Simulation summary

According to r2SCAN+rVV10 with HSE06 band edges, Fm-3m LiCl(100) on Pm-3m KMnF3(100) has a valence band discontinuity ΔEv (positive if higher in LiCl) of -1.79 eV and a conduction band discontinuity ΔEc (positive if higher in LiCl) of 1.03 eV. According to DFT (r2SCAN), Mg4Pt2Ag3 (space group C2/m) has an unscreened Drude plasma frequency ħω_p of 6.71 eV, a smallest principal Drude plasma energy ħω_p of 6.50 eV, a plasmonic quality factor −ε1/ε2 at 633 nm of 2.2, a solar absorptance of an opaque sample of 21 %, a visible light transmission (VLT) through a 10 nm film of 45 % and a hyperbolic window width of 0.00 eV. According to HSE12, neutral interstitial Ca (Ca_i) in Ga2In2Ca (space group #139) (25-atom supercell) has a D(E) averaged from about 0.4 eV below to about 0.4 eV above EF of 0.303 states/eV per atom. At the r2SCAN+rVV10 level, ZrHfBa2S6 (space group #225) shows a calculated band gap Eg of 0.9 eV.